First-principles data

Within PBEsol, La4Rh4AgAu [C2/m] is found to have a mean distance from Au to its 2 nearest neighbours of 2.709 Å and a mean distance from Ag to its 2 nearest neighbours of 2.714 Å.